low quartz (SiO2) / SevenNet-0 (machine-learned potential) / energy relative to the Fd-3m phase: -3.62 meV/atom